Crystal; Symmetry; Theory; Result
CaAuAl; Pnma; r2SCAN; "interband ε2 (0.5 eV) 49; interband ε2 (0.75 eV) 56; interband ε2 (1 eV) 42; interband ε2 (1.25 eV) 31; interband ε2 (1.5 eV) 24; interband ε2 (2 eV) 12"
Sr2Mg15In2; R-3m; r2SCAN; "interband ε2 (3 eV) 5.2; interband ε2 (5 eV) 1.2"
MgAg2Au8; C2/m; r2SCAN; "interband ε2 (3 eV) 6.8; interband ε2 (5 eV) 4.3"
CaRhAu; Imma; r2SCAN; "interband ε2 (3 eV) 9.5; interband ε2 (5 eV) 4.5"
SrCaSi4; I-4m2; r2SCAN; "interband ε2 (0.5 eV) 39; interband ε2 (0.75 eV) 42; interband ε2 (1 eV) 42; interband ε2 (1.25 eV) 26; interband ε2 (1.5 eV) 18; interband ε2 (2 eV) 10"
MgRh3Ir2; #12; r2SCAN; "interband ε2 (0.5 eV) 132; interband ε2 (0.75 eV) 106; interband ε2 (1 eV) 101; interband ε2 (1.25 eV) 69; interband ε2 (1.5 eV) 45; interband ε2 (2 eV) 32"
Sr2Zn4InGe3; P-4m2; r2SCAN; "interband ε2 (0.5 eV) 19; interband ε2 (0.75 eV) 21; interband ε2 (1 eV) 18; interband ε2 (1.25 eV) 14; interband ε2 (1.5 eV) 14; interband ε2 (2 eV) 19"
Cu2TiIn; P63/mmc; r2SCAN; "interband ε2 (3 eV) 14; interband ε2 (5 eV) 11"
TaV2Ru3; #123; r2SCAN; "interband ε2 (0.5 eV) 91; interband ε2 (0.75 eV) 56; interband ε2 (1 eV) 36; interband ε2 (1.25 eV) 31; interband ε2 (1.5 eV) 34; interband ε2 (2 eV) 45"
ScZrFeCo; P4mm; r2SCAN; "interband ε2 (0.5 eV) 19; interband ε2 (0.75 eV) 26; interband ε2 (1 eV) 32; interband ε2 (1.25 eV) 32; interband ε2 (1.5 eV) 30; interband ε2 (2 eV) 19"
LaPd2Zn3; #191; r2SCAN; "interband ε2 (0.5 eV) 66; interband ε2 (0.75 eV) 34; interband ε2 (1 eV) 32; interband ε2 (1.25 eV) 21; interband ε2 (1.5 eV) 14; interband ε2 (2 eV) 7.2"
Mg2In; #2; r2SCAN; "interband ε2 (3 eV) 5.5; interband ε2 (5 eV) 0.99"
Ba2Pd4ZnSn3; #115; r2SCAN; "interband ε2 (3 eV) 6.3; interband ε2 (5 eV) 5.4"
Mg2Pd8Sn; C2/m; r2SCAN; "interband ε2 (3 eV) 9.9; interband ε2 (5 eV) 5.6"
Ba2Ge3; #44; r2SCAN; "interband ε2 (3 eV) 12; interband ε2 (5 eV) 6.7"
NiGeTe; #14; r2SCAN; "interband ε2 (3 eV) 21; interband ε2 (5 eV) 7.8"
TiFePd4; #65; r2SCAN; "interband ε2 (3 eV) 18; interband ε2 (5 eV) 6.2"
AcNiSn2; Cmcm; r2SCAN; "interband ε2 (3 eV) 15; interband ε2 (5 eV) 9.9"
Ba3Ag; Immm; r2SCAN; "interband ε2 (3 eV) 6.2; interband ε2 (5 eV) 2.6"
Sc2MgCSb; #123; r2SCAN; "interband ε2 (3 eV) 15; interband ε2 (5 eV) 7.7"
Ca3Pd8Pt; #166; r2SCAN; "interband ε2 (0.5 eV) 62; interband ε2 (0.75 eV) 50; interband ε2 (1 eV) 59; interband ε2 (1.25 eV) 35; interband ε2 (1.5 eV) 25; interband ε2 (2 eV) 18"
WRhP2; P63/mmc; r2SCAN; "interband ε2 (3 eV) 17; interband ε2 (5 eV) 11"
Sc2Rh5SiB2; #127; r2SCAN; "interband ε2 (0.5 eV) 47; interband ε2 (0.75 eV) 35; interband ε2 (1 eV) 26; interband ε2 (1.25 eV) 20; interband ε2 (1.5 eV) 20; interband ε2 (2 eV) 17"
TaNb2C2; #166; r2SCAN; "interband ε2 (3 eV) 14; interband ε2 (5 eV) 11"